First-principles data

DFT (LDA) predicts that ordered TlOCl0.5I0.25Br0.25 (Fmm2) has an energy of mixing ΔE_mix (reference states: Tl2O2ClBr and Tl2O2ClI, both in space group Pmm2) of -2.699 meV/atom.